DFT results

At the r2SCAN meta-GGA level, SrLaInSn (F-43m) shows a cell volume V of 509.8 Å³, a number of atoms in the cell of 16 and a volume per atom of 31.87 Å³. At the r2SCAN meta-GGA level, K2Au2SnS4 (P-1) shows a cell volume V (Z = 2) of 496.3 Å³. According to OFR2, Sc4As3Se (Cmmm) has a cell volume V of 320.7 Å³ and a number of atoms in the cell of 16. According to PET-OMAD-S+D3(BJ) (machine-learned potential), C14H24Si2 (C2/m) has a cell volume V (80 atoms) of 729.6 Å³ and a volume per atom of 9.120 Å³. According to r2SCAN meta-GGA, InAlAs2 (P3m1) has a cell volume V of 102.2 Å³ and a number of formula units Z of 1. According to r2SCAN+rVV10, cubic KCdF3 (Pm-3m) has a cell volume V of 84.00 Å³, a number of formula units Z of 1 and a volume per atom of 16.80 Å³. According to DFT (PBEsol), TaCuZn2 (Cmmm) has a cell volume V (8 atoms) of 111.1 Å³ and a volume per atom of 13.89 Å³. According to DFT-LDA, Li2Y (Fd-3m) has a cell volume V (24 atoms) of 522.3 Å³.